DFT results

Compound  Space group  System  Functional  Calculated gap at face [eV]
CuV3O8  P-1  (001) surface, ending in half a plane of Cu over O  r²SCAN  0.43